r²SCAN run on glassy (Al2O3)0.325(ZnO)0.53(SiO2)0.146 (remark: a learned potential made the glass) finished: static k value = 9.238
r²SCAN run on HfCr2 (Cmcm, #63) finished: mean atoms-in-molecules (AIM) basin volume for Hf = 15.6 Å³, mean atoms-in-molecules (AIM) basin volume for Cr = 15.8 Å³
r²SCAN run on Lu2O3 (Ia-3), Lu 4d core level, reference: lutetium, in space group 194 finished: core-electron binding energy shift (ΔCEBE) = -1.48 eV, core-level shift excluding final-state screening = -3.51 eV, screening contribution to the core-level shift = 2.04 eV
r²SCAN+D3(BJ) run on NaLiZrF6 (P312, #149) finished: average electronic part of the relative permittivity = 2.154, isotropically averaged refractive index n(λ → ∞) = 1.468, birefringence (ne − no) = 0.008
HSE run on chalcopyrite AgAlS2, Pt atom occupying an Ag lattice site (Pt(Ag)), 1/8 substitution finished: calculated gap between the highest occupied and lowest unoccupied levels = 1.484 eV, net spin magnetization integrated over the cell = 1 Bohr magnetons, largest local magnetic moment (spin contribution) = 0.580 Bohr magnetons
r²SCAN run on Ca2LuSe3 (P-3m1, #164) finished: average partial charge on calcium by Bader partitioning = 1.45 e, average partial charge on lutetium by Bader partitioning = 1.75 e, average partial charge on selenium by Bader partitioning = -1.55 e
PBE0 run on monoclinic HfO2, Sr atom occupying a Hf lattice site (Sr(Hf)) (remark: the host may rearrange around Sr_Hf(+2); the host may rearrange around Sr_Hf(+1)) finished: E(+2/+1) - E_VBM = 0.76 eV
r²SCAN run on Co4Ga3Al (P4/mmm) (remark: metallic, and in good metals electrons carry most of the heat) finished: K/G = 1.87, speed of sound (longitudinal) = 6.13 km/s, transverse sound velocity = 3.43 km/s, mean sound velocity vm = 3.82 km/s, Debye temperature θD = 503 K, κ_min = 1.4 W/m·K
r²SCAN run on ZrCu3Zn2 (P63/mmc, #194) finished: bulk resistivity times mean free path along the axis where the product is largest = 17.5 ×10⁻¹⁶ Ω m²
r²SCAN run on In2S3 (C2/c, #15) finished: lowest zone-center optical phonon frequency (negative if imaginary) = 27.57 cm-1
HSE06 + spin-orbit coupling run on AgCuIn2Te4 (I-42m), electrons finished: Seebeck coefficient S at T = 600 K and doping concentration 1e+18 cm⁻³ = -316 μV K⁻¹, Seebeck coefficient S at T = 600 K and doping concentration 1e+19 cm⁻³ = -182 μV K⁻¹, Seebeck coefficient S at T = 600 K and doping concentration 1e+20 cm⁻³ = -95 μV K⁻¹
r²SCAN run on rock-salt EuS finished: net spin moment = 3.50 μ_B/atom; vs measured: saturation moment per atom = 3.4 μB (extrapolated to 0 K)
r²SCAN+rVV10 with HSE06 band edges run on HgCd2Te3 (Cmc21, #36), Hg on the Cd site (Hg(Cd)), in the growth limit that most favours this defect finished: defect formation energy at mid-gap = 0.01 eV
r²SCAN run on Y2TiPt4Ge3 (P-4m2, #115) finished: net spin moment = 0.08 μ_B/atom
HSE run on glassy Al50N50, Sn atom occupying an Al site (Sn(Al)), site-averaged (remark: this method failed its lab check in oxides; a learned potential made the glass) finished: E(+1/0) - E_VBM = 2.31 eV, E_CBM - E(+1/0) = 1.21 eV, E(0/-1) - E_VBM = 1.94 eV, E_CBM - E(0/-1) = 1.58 eV, E(+1/-1) - E_VBM = 2.12 eV, E_CBM - E(+1/-1) = 1.39 eV
r²SCAN+rVV10 run on NaAgGeS3 (Cc, #9) finished: formation energy = -0.63 eV per atom
r²SCAN run on Ba3NiO5 (I4/mcm, #140) finished: net spin moment = 0.44 μ_B/atom
GGA-PBEsol run on Hf2V2CN3 (P4/mmm) finished: volume = 10.2 Å³ per atom
PET-OMat-S (machine-learned potential) run on YZn2Ga6 (P6/mmm) finished: volume = 19.0 Å³ per atom
r²SCAN with HSE06 band edges run on huntite-type HoAl3(BO3)4, Mg atom occupying an Al lattice site (Mg(Al)) (remark: further charges may be stable) finished: ZPL position for electron capture by a center of charge 0 = 5.78 eV, relaxation energy E_rel (electron capture, initial charge 0) = 1.42 eV, average vibrational quantum for electron capture by a centre of charge 0 = 101 meV, lower-bound Huang-Rhys factor for capture of an electron by the defect with charge 0 = 14.1, classical nonradiative multiphonon (NMP) barrier for electron capture in charge state 0 = 3.36 eV, vertical emission energy for radiative electron capture by the 0 state = 4.36 eV
HSE run on CsClF6 (R-3m, #166) finished: calculated bandgap = 4.39 eV
r²SCAN run on SrMoN3 (P1), self-trapped electron (remark: no self-trapped carrier was found) finished: trapping energy E_trap = 0.00 eV
r²SCAN run on TbAuGe (P63mc, #186) finished: total DOS at the Fermi energy calculated with SOC = 0.13 per eV per atom
r²SCAN run on ScCuCd2 (I4/mmm) finished: D_calc = 7.41 g/cm³, energy relative to competing phases = 41 meV/atom, cohesion energy = 2.73 eV per atom, DOS at the Fermi level = 0.67 per eV per atom